Calculated properties

According to r²SCAN, the La5Ni6In11 (100) surface (space group Cmmm) (a half-occupied layer of Ni termination above 2 Ni) has a work function of 3.77 eV.